{"formula": "BAsO3", "sg": "P213", "xc": "G0W0 from r2SCAN (with r2SCAN's spin-orbit coupling added)", "calculated least direct gap by G0W0 with spin-orbit coupling [eV]": 8.51, "calculated excess of the least direct gap over the band gap by G0W0 with spin-orbit coupling [eV]": 0.00}
{"formula": "SrSnF6", "sg": "R-3", "xc": "G0W0 from r2SCAN (with r2SCAN's spin-orbit coupling added)", "calculated least direct gap by G0W0 with spin-orbit coupling [eV]": 9.91, "calculated excess of the least direct gap over the band gap by G0W0 with spin-orbit coupling [eV]": 0.02}
{"formula": "Cs2Na2SnSi11As10P2", "sg": "Pm", "xc": "G0W0 from r2SCAN (with r2SCAN's spin-orbit coupling added)", "calculated least direct gap by G0W0 with spin-orbit coupling [eV]": 2.32, "calculated excess of the least direct gap over the band gap by G0W0 with spin-orbit coupling [eV]": 0.00}